Calculated properties

hybrid DFT (HSE06) gives Tl3Cu3Ta2S8 (#5) a calculated energy band gap of 2.62 eV.